| Crystal | Space group | System | Method | Remark | Result |
|---|---|---|---|---|---|
| orthorhombic SrMg₅Pd₂ | #71 | - | r²SCAN | - | stiffness coefficient c44 15.0 GPa; stiffness coefficient c55 26.1 GPa; stiffness coefficient c66 30.0 GPa |
| tetragonal Ca₂SiO₃Cl₂ | #87 | - | r²SCAN | - | distance to the convex hull 0.0 meV/atom; cohesive energy of the solid 5.57 eV/atom; mass density 2.82 g/cm³ |
| orthorhombic Al₂Te₂Se | #44 | - | r²SCAN+rVV10 | - | average Bader volume of Al 7.8 Å³; average Bader volume of Te 46.1 Å³; average Bader volume of Se 41.0 Å³ |
| tetragonal Sc₂Ru₅SnB₂ | #127 | - | r²SCAN | - | average Bader charge of Sc 1.61 e; average Bader charge of Ru -0.59 e; average Bader charge of Sn 0.34 e; average Bader charge of B -0.31 e |
| tetragonal Sc₂FeRh₅B₂ | #127 | - | r²SCAN | - | shear modulus of elasticity 103 GPa; E 266 GPa; Poisson coefficient 0.29; mass density 8.65 g/cm³; bulk modulus of elasticity 213 GPa; universal anisotropy factor AU 0.06 |
| hexagonal RhInSb₂ | #194 | - | r²SCAN+rVV10 | - | average volume per atom 23.7 Å3/atom |
| GeO₂(100) (P4₂/mnm) on top of RuSe₂(100) (Pa3̄), lattice match 2 | - | - | r²SCAN+rVV10 | - | W_sep 0.672 J/m²; d_min (film–substrate) 2.30 Å; potential step due to the interface dipole 1.04 eV |
| tetragonal Ca₅Al₂Sb | #140 | - | r²SCAN | - | total spin moment (SOC included) 1.84 μB per formula unit |
| rutile GeO₂ | #136 | -1% uniaxial strain along [110] | rigid-ion Morse (force field) | - | strain energy 1.332 meV/atom; σ (uniaxial, tension positive) -4.596 GPa |
| (011)-oriented orthorhombic Na₂S₂O₆·2H₂O surface | #62 | terminated by H over O | r²SCAN | - | surface energy per unit area 0.20 J/m² |
| YMn8Fe4 | Cm | - | r²SCAN | - | saturation magnetisation μ_0M_s 0.088 T; spin polarization at EF 11 % |
| tetragonal InCrTaO₆ | #102 | - | r²SCAN+U | - | magnetic moment on the chromium atom 1.78 μ_B |
| rhombohedral Mg₄PdAg₂ | #166 | - | AM05 | - | DOS near EF (about ±0.4 eV) 0.331 states/eV per atom |
| TiVP2 | P-3m1 | - | r²SCAN | - | average Bader charge of Ti 1.52 e; average Bader charge of V 1.25 e; average Bader charge of P -1.38 e |
| rhombohedral KTlO₂ | #166 | - | MPB, on r²SCAN+rVV10 with the gap of HSE06 | - | min. pitch of two adjacent waveguides operating at 1310 nm 1830 nm |
| Ag2HgGeSe2S2 | C2 | - | r²SCAN+rVV10 | - | germanium 4p occupation number per atom 2.2; selenium 4p occupation number per atom 4.7; occupied Se 4p band centre relative to the VBM -2.84 eV; sulfur 3p occupation number per atom 4.8; occupied S 3p band centre relative to the VBM -3.22 eV |
| 1T-VSe₂ | - | Si(Se), 1 in 18 | BEEF-vdW | - | DOS near EF (about ±0.4 eV) 0.679 states/eV per atom; spin polarization near the Fermi level 15.88 %; net spin magnetic moment per cell 5.578 μ_B; largest local magnetic moment (spin contribution) 1.098 μ_B |
| Sr3WO6 | P21/c | holes | r²SCAN+SOC | The holes are so heavy that they may hop rather than move in bands, which the calculation assumes | (PF/τ)_max (300 K) 15 ×10¹⁰ W/(m K² s); (PF/τ)_max (600 K) 16 ×10¹⁰ W/(m K² s); (PF/τ)_max (900 K) 16 ×10¹⁰ W/(m K² s) |
| tetragonal MnRh₂Sb | #139 | - | optB86b-vdW+SOC | - | calculated VBM–CBM gap 0.00 eV |
| monoclinic Sr₄CuRh₂O₉ | #5 | - | r²SCAN | - | magnetic moment 0.10 μB/atom |
| monoclinic AgVP₂S₆ | #13 | - | r²SCAN+rVV10 shifted to the HSE06 gap | - | refractive index n at 589 nm for polarisation normal to (100) 2.38; nb(589 nm) 2.84; index of refraction along c at a wavelength of 589 nm 2.81 |
| monoclinic K₂Ag₄S₃ | #12 | Cd(Ag), site 4i at 0.09 0 0.01 | r²SCAN with HSE06 band edges | - | trap level Et − Ev (+/0) 0.86 eV; trap depth Ec − Et (+/0) 0.02 eV |
| tetragonal CsRbCd₂Sb₂ | #99 | - | PET-MAD-S 1.6 (machine-learned potential) | - | elastic stiffness constant C44 8.69 GPa; νH 0.253; vL (polycrystal) 2.539 km s⁻¹; isotropic aggregate VS 1.460 km s⁻¹; Debye temperature from elastic wave velocities 146.6 K |
| RbNa2SbBr6 | R3 | - | r²SCAN+rVV10 | - | average volume per atom 33.0 Å3/atom |